CuAl3P2Se2 (space group P-4m2); a model fitted to full electron-phonon transport (PBEsol, on bands fitted to HSE06's, with spin-orbit coupling) (remark: not converged); p-type PF_max (averaged over directions, model fitted to full electron-phonon matrix elements) 13 μW/(cm K²)
MgCd$_2$S$_3$ (space group No. 36); a model fitted to full electron-phonon transport (PBEsol, on bands fitted to HSE06's, with spin-orbit coupling); p-type PF_max (averaged over directions, model fitted to full electron-phonon matrix elements) 7.7 μW/(cm K²)